Computed values

Q: What does r²SCAN+rVV10 give for a cubic TiC(100)/cubic Au(100) stack?
A: The work of separation (WoS) is 1.95 J m⁻², the minimum distance across the interface d_min is 2.21 Å and the contact potential difference is -0.49 eV.

Q: What does MACE-MPA-0 (machine-learned potential) give for Cu2MgGeTe4 (I-42m) ((001) biaxial strain, ε = +1.5%)?
A: The strain energy per atom is 1.966 meV/atom and the average in-plane stress (tensile positive) is 0.717 GPa.